First-principles data

Q: What does r2SCAN give for Bi2EuO4I [#123]?
A: The formation energy from the elements is -1.9 eV per atom.